First-principles data

At the WC level, PbNiFe$_2$ (space group P4/mmm, tetragonal) (remark: another spin order may be lower) shows a magnetic moment per formula unit of 5.09 μB.